First-principles data

Calculations on MnCoSi (space group Pnma, No. 62) with r²SCAN yield a total spin moment per formula unit of 3.96 μB. With r²SCAN, we obtain for Na$_{2}$BiSbS$_{4}$ (space group P$\bar{1}$, No. 2) a net magnetic moment of 0.00 μB/formula unit. Calculations on Co$_{6}$VO$_{8}$ (space group R$\bar{3}$m, No. 166) with PBE+U (remark: another spin order may be lower) yield a net magnetic moment of 1.01 μB/formula unit. With r²SCAN, we obtain for LiSc2NbC2 (space group P63/mmc) a magnetic moment of 0.81 μB per formula unit. With rVV10, we obtain for MoTlOI$_{4}$ (space group C2, No. 5) (remark: not the ground state) a magnetic moment of 0.96 μB per formula unit. Calculations on BaMnP (space group P4/nmm) with MS2 (remark: other calculations of this phase find no net moment) yield a total spin moment per formula unit of 1.66 μB. Calculations on LaOs$_{3}$Al$_{2}$ (space group P6/mmm, No. 191) with GGA-PBE yield a total spin moment per formula unit of 0.00 μB. Calculations on K2IrCl2Br4 (space group C2/m) with MGGAC (remark: other calculations of this phase find no net moment) yield a net moment of 1.00 μB/formula unit. Calculations on La2MnCoPb2 (space group P-4m2) with LDA (remark: another spin order may be lower) yield a magnetic moment of 3.63 μB/formula unit. Calculations on NaSrSnNbO$_{6}$ (space group F$\bar{4}$3m, No. 216) with r²SCAN+rVV10 yield a magnetic moment per formula unit of 0.00 μB. With r²SCAN, we obtain for InSbO$_{4}$ (space group I4$_{1}$md, No. 109) a net magnetic moment of 0.00 μB per formula unit. Calculations on Ca$_{2}$Hf$_{2}$Al$_{6}$C$_{7}$ (space group P$\bar{3}$m1, No. 164) with r²SCAN yield a total magnetic moment of 0.00 μB/formula unit. With r²SCAN+rVV10, we obtain for LiSm$_{2}$GaO (space group P4/mmm, No. 123) (remark: 4f moments left out) a magnetic moment of 0.00 μB per formula unit. With GGA-PBE, we obtain for TbB$_{3}$O$_{6}$ (space group P6$_{3}$, No. 173) (remark: 4f moments left out) a net magnetic moment of 0.00 μB/formula unit. With r²SCAN, we obtain for KBa$_{5}$Ni$_{6}$O$_{18}$ (space group P$\bar{6}$2m, No. 189) (remark: the magnetic order is undecided) a net magnetic moment of 0.98 μB/formula unit. With r²SCAN, we obtain for PrBi$_{2}$AuO$_{4}$ (space group P4/mmm, No. 123) (remark: 4f moments left out) a magnetic moment per formula unit of 0.00 μB. Calculations on FeZnTi$_{2}$O$_{6}$ (space group P1, No. 1) with r²SCAN (remark: other calculations of this phase find no net moment) yield a net magnetic moment of 4.0 μB per formula unit. Calculations on Y4Ga2O (space group P21/m) with r²SCAN (remark: the magnetic order is undecided) yield a total spin moment of 0.36 μB/formula unit. Calculations on NiAl$_{2}$ (space group Fm$\bar{3}$m, No. 225) with r²SCAN yield a magnetic moment per formula unit of 0.00 μB. With r²SCAN, we obtain for TiW$_{2}$CrCo$_{8}$ (space group P3m1, No. 156) (remark: another spin order may be lower) a magnetic moment of 16.96 μB per formula unit. With r²SCAN+rVV10, we obtain for AcNb6Cl18 (space group R-3) a magnetic moment per formula unit of 1.0 μB. Calculations on Lu5Si3O (space group I4/mcm) with r²SCAN yield a total magnetic moment of 0.97 μB per formula unit. With r²SCAN+U, we obtain for Cs2CrO4 (space group C2/m) a total magnetization per formula unit of 0.00 μB. With r²SCAN, we obtain for Sc$_{2}$TiZn$_{3}$ (space group P4/mmm, No. 123) a magnetic moment of 0.00 μB/formula unit. Calculations on Cs2Mn3Te4 (space group Ibam) with r²SCAN yield a total magnetic moment per formula unit of 0.00 μB. With r²SCAN, we obtain for Sn3Si (space group P2221) a net magnetic moment of 0.00 μB/formula unit. Calculations on K3RuO3 (space group P42/mnm) with r²SCAN yield a total magnetic moment of 0.00 μB per formula unit. Calculations on LuZrGe (space group I4/mmm, No. 139) with r²SCAN yield a net moment per formula unit of 0.00 μB. Calculations on Gd$_{3}$Si$_{2}$O$_{6}$Cl$_{5}$ (space group C2/m, No. 12) with r²SCAN (remark: the magnetic order is undecided) yield a magnetic moment of 0.00 μB per formula unit. With r²SCAN+D3, we obtain for B2 HfRu (space group Pm-3m) a net magnetic moment of 0.00 μB/formula unit. With r²SCAN, we obtain for Sr2Ni3IrSn4 (space group P-4m2) a net moment per formula unit of 0.51 μB. With r²SCANh, we obtain for Ba$_{2}$V$_{2}$O$_{7}$ (space group P$\bar{1}$, No. 2) a total magnetic moment per formula unit of 0.00 μB.